[MEAM (force field)] orthorhombic Pt3V2 in No. 71: unit cell volume (10 atoms) = 142.4 Å³, volume per atom = 14.24 Å³
[r2SCAN meta-GGA] ScAgSn in P-6m2: cell volume V = 62.64 Å³, number of formula units Z = 1, volume per atom = 20.88 Å³
[PET-MAD-S 1.6 (machine-learned potential)] Sr3Bi2 in R-3: unit-cell volume (hexagonal axes) = 1828 Å³, number of formula units Z = 9
[PET-MAD-S 1.6 (machine-learned potential)] orthorhombic CsHSe in No. 40: conventional cell volume = 397.9 Å³, number of formula units Z = 4
[DFT (PBE)] orthorhombic Ga4Ir2Pt2Y3 in No. 71: volume of the unit cell (22 atoms) = 420.0 Å³
[r²SCAN+D3(BJ)] tetragonal Nb3Se2 in No. 139: volume of the unit cell = 191.9 Å³, number of atoms in the cell = 10, volume per atom = 19.19 Å³
[r²SCAN+U] orthorhombic O48Ti21W2 in No. 25: unit cell volume = 760.4 Å³, number of formula units Z = 1, volume per atom = 10.71 Å³
[DFT (PBEsol)] TiCoIrAl in Pmmm: cell volume V = 52.71 Å³, number of formula units Z = 1
[PET-OMat-S (machine-learned potential)] monoclinic Fe3Mn in No. 12 (remark: doubtful): unit cell volume = 85.41 Å³, number of formula units Z = 2
[BLYP] rhombohedral Ga2NP in No. 160: unit cell volume (hexagonal axes, 12 atoms) = 207.1 Å³
[MACE-MPA-0 (machine-learned potential)] MgCdZn2O4 in R3m: conventional cell volume (hexagonal axes) = 322.0 Å³, number of formula units Z = 3, volume per atom = 13.42 Å³
[r2SCAN meta-GGA] tetragonal Ba2CrMn3P4 in No. 132: volume of the unit cell = 421.2 Å³, number of atoms in the cell = 20
[r2SCAN meta-GGA] tetragonal Se5Sn4 in No. 87: conventional cell volume (Z = 2) = 495.9 Å³, volume per atom = 27.55 Å³
[DFT (PBEsol)] monoclinic Co2La2NiRh in No. 12: unit cell volume (Z = 2) = 193.7 Å³
[SevenNet-l3i5+D3(BJ) (machine-learned potential)] NaH2As3O9 in P-1: cell volume V (Z = 2) = 353.1 Å³
[r2SCAN meta-GGA] orthorhombic Ca4NPSe in No. 63: unit cell volume = 637.0 Å³, number of formula units Z = 4, volume per atom = 22.75 Å³
[r2SCAN meta-GGA] tetragonal Br2F4Pb3 in No. 139: unit cell volume (18 atoms) = 373.7 Å³, volume per atom = 20.76 Å³
[DFT (PBE)] hcp elemental magnesium in No. 194: conventional cell volume = 45.69 Å³, number of atoms in the cell = 2
[r²SCAN+rVV10] BaAu2GeSe4 in I222: volume of the unit cell = 440.2 Å³, number of formula units Z = 2, volume per atom = 27.51 Å³
[DFT-LDA] rhombohedral dibismuth tritelluride (Bi2Te3) in No. 166: unit-cell volume (hexagonal axes) = 497.7 Å³, number of formula units Z = 3
[r²SCANh] cubic O6Ra2ThTi in No. 225: conventional cell volume (Z = 4) = 632.0 Å³
[r2SCAN meta-GGA] Cu2CdSiO4 in C2/m: conventional cell volume = 185.6 Å³, number of atoms in the cell = 16
[r2SCAN meta-GGA] trigonal LiN4Ta3 in No. 164: unit-cell volume (Z = 1) = 83.92 Å³, volume per atom = 10.49 Å³
[optB88-vdW] HfSi2 in P6422: conventional cell volume = 148.1 Å³, number of atoms in the cell = 9
[MS-PBEl] rhombohedral CdGaSbSe in No. 160: volume of the unit cell (hexagonal axes) = 352.2 Å³, number of atoms in the cell = 12, volume per atom = 29.35 Å³
[r2SCAN meta-GGA] cubic BST 50/50 (BaSrTi2O6) in No. 225: unit cell volume (40 atoms) = 494.0 Å³
[DFT (PBE)] Li2HgPb in P63/mmc: unit-cell volume = 193.8 Å³, number of formula units Z = 2
[PET-OMAD-S (machine-learned potential)] tetragonal Cu2MgS4Sn in No. 111: conventional cell volume = 161.5 Å³, number of atoms in the cell = 8
[r2SCAN meta-GGA] tetragonal Be4S2Se3Zn in No. 119: unit-cell volume (20 atoms) = 342.0 Å³
[DFT (PBEsol)] tetragonal Ba3O9SnTi2 in No. 123: unit cell volume (15 atoms) = 201.0 Å³
[DFT (PBEsol)] orthorhombic Cd2Co2N in No. 65 (remark: not the ground state): cell volume V (10 atoms) = 131.2 Å³, volume per atom = 13.12 Å³
[DFT (PBEsol)] orthorhombic Hf3Ni6Ti in No. 38: cell volume = 278.1 Å³, number of formula units Z = 2